Simulation summary

crystal & space group & functional & result \\
\hline
SrMgNiH4 & P2_13, no. 198 & r²SCAN+rVV10 & volume of the conventional unit cell 320.6 Å³; number of formula units Z 4 \\
BaAg2Ge2 & I4/mmm & DFT (r2SCAN) & volume of the conventional unit cell (10 atoms) 229.9 Å³ \\
Zr5TiGa2C2 & Amm2, no. 38 & hybrid DFT (HSE06) & volume of the conventional unit cell (20 atoms) 342.6 Å³ \\
CS2 & C2/c & r²SCAN+D3(BJ) & volume of the conventional unit cell (Z = 4) 317.6 Å³ \\